Simulation summary

formula	space group	method	permittivity at 633 nm (ε1)	permittivity at 633 nm (ε2)
Al<sub>9</sub>Y<sub>2</sub>La	R-3m	r2SCAN	-10	26